* NaReO2F2 (Cmcm): DFT-r2SCAN volume of the unit cell (24 atoms) 319.9 Å³
* KLuO₂ (P6₃/mmc): MACE-MPA-0 (machine-learned potential) volume of the unit cell 124.1 Å³, number of formula units Z 2
* NiPtCo (P3m1): SevenNet-0 (machine-learned potential) (remark: not the ground state) volume of the unit cell (3 atoms) 38.17 Å³
* LuSb₅TeO₁₂ (P1): HSE06+D3 volume of the unit cell 285.1 Å³, number of atoms in the cell 19
* SrMgAuGe₂ (I4̄m2): DFT-r2SCAN volume of the unit cell (10 atoms) 217.0 Å³
* Li2CaZrSe4 (P2/m): DFT-r2SCAN volume of the unit cell (8 atoms) 177.3 Å³, volume per atom 22.16 Å³
* Ir₃NiCu₂ (P4mm): PET-OMat-S (machine-learned potential) volume of the unit cell 78.80 Å³, number of atoms in the cell 6
* Sr₃CaNi₄O₈ (Pm): DFT-PBEsol (remark: doubtful) volume of the unit cell 191.9 Å³, number of formula units Z 1
* CsK₂Br₃ (P3̄m1): DFT-HSE06 volume of the unit cell (Z = 1) 245.9 Å³, volume per atom 40.98 Å³
* PdCdF₆ (R3̄): DFT-r2SCAN volume of the unit cell (hexagonal axes, Z = 3) 324.2 Å³
* Cu4Sn (P4/nbm): DFT-PBEsol volume of the unit cell (10 atoms) 144.4 Å³
* PdPtZn10 (C2/m): DFT-HSE06 volume of the unit cell (24 atoms) 345.8 Å³